| Crystal | Space group | Case | Functional | min. optical phonon freq. at Γ (imag. as negative) [cm-1] |
|---|---|---|---|---|
| YSc2InN (yttrium scandium indium nitride) | P4/mmm, no. 123 | uniaxially strained by +1.5% along [110] | PET-OMAD-S (machine-learned potential) | 111.0 |